DFT results

We ran WC on w-boron nitride (external pressure of 5 GPa) and found that its hole effective mass mh* harmonically averaged over directions is 0.696 mₑ. We ran r2SCAN on trigonal Zr3O4S2 in P-3m1 and found that its G-modulus is 24 GPa and its Young's modulus E is 60 GPa. When monoclinic TlAgHfTe3 in P21/m is calculated with r2SCAN, the heat of formation is -0.64 eV/atom. Measurements on ZnSe0.5Te0.5 (alloy, F-43m) at ambient pressure find a band gap of 2.12 eV. When Zn2SeTe in P-4m2 (at 4 GPa) is calculated with PBE0@PBE, the calculated minimum direct band gap is 2.777 eV. We ran LAK on tetragonal SnGe4Si in I-4m2 (remark: doubtful: it includes the strain energy of another functional's geometry) and found that its heat of formation is 0.08 eV/atom. We ran r2SCAN on hexagonal Ca2NI in P63/mmc and found that its volume is 22.8 Å³ per atom. We ran r2SCAN+rVV10 on La2SnS5 in Pbam and found that its net magnetic moment μ is 0.00 μ_B/atom. We ran PBE on tetragonal TiNb2 in I4/mmm and found that its heat of formation is 0.04 eV/atom. When monoclinic IrSn3As3 in Cm is calculated with r2SCAN+rVV10, the volume is 23.3 Å³ per atom. We ran r2SCAN on tetragonal calcium sulfate (CaSO4) in I41/a and found that its calculated band-gap energy is 6.84 eV. When TaMoN2 in P-6m2 is calculated with PBEsol, the C13 is 221.4 GPa, the C33 is 765.6 GPa, the C44 is 158.5 GPa, the orientationally averaged unscreened plasma frequency is 5.401 eV, the ħω_p,ab is 5.272 eV and the c-axis unscreened plasma energy is 5.651 eV. Measurements on SrF2 (Fm-3m) find a highest zone-centre phonon of 383 cm⁻¹ (fluorite, 300 K). We ran PBEsol on cubic SrF2 in Fm-3m (remark: without LO-TO splitting) and found that its highest phonon wavenumber at q = 0 (without LO–TO splitting) is 284 cm^-1. When monoclinic ZnMnWBr7 in C2 is calculated with r2SCAN+U+rVV10, the formation energy with respect to competing phases is 52 meV/atom. We ran r2SCAN+rVV10 on monoclinic ordered KGa0.5Al0.5Te2 in C2 and found that its heat of formation is -0.85 eV/atom. We ran PBEsol on HSE06 bands with spin–orbit coupling on trigonal YScInN3 in P3m1 and found that its μn (directional avg., T = 300 K) is 171.8 cm2/V·s, its basal-plane component of the electron mobility tensor at 300 K is 177.9 cm2/V·s, its c-axis electron mobility at 300 K is 159.6 cm2/V·s, its orientation-averaged mobility of holes at 300 K is 114.2 cm2/V·s, its basal-plane μp at 300 K is 99.45 cm2/V·s and its hole drift mobility μp (∥ c, T = 300 K) is 143.7 cm2/V·s. When a sheet of TaSe2 in P63/mmc (4 layers) is calculated with PBE+D3(BJ), the cleaving energy is 0.57 J/m^2.